DFT results

## Ta4Nb5Au (space group P4/mmm)
DFT (r2SCAN) results
elastic constant (C11): 267 GPa
elastic constant (C12): 154 GPa
elastic constant (C13): 156 GPa
elastic constant (C33): 243 GPa
elastic constant (C44): 37.6 GPa
elastic constant (C66): 54.7 GPa

## Ba3ZnGa (space group Cmcm)
r2SCAN+rVV10 results
elastic constant (C11): 43.9 GPa
elastic constant (C12): 9.1 GPa
elastic constant (C13): 6.0 GPa
elastic constant (C22): 24.5 GPa
elastic constant (C23): 9.1 GPa
elastic constant (C33): 44.0 GPa